* LiZnN [F-43m], electrons: r2SCAN + SOC Seebeck coefficient at 600 K (doping 1e+18 per cm³) -343 μV/K, Seebeck coefficient at 600 K (doping 1e+19 per cm³) -163 μV/K, Seebeck coefficient at 600 K (doping 1e+20 per cm³) -54 μV/K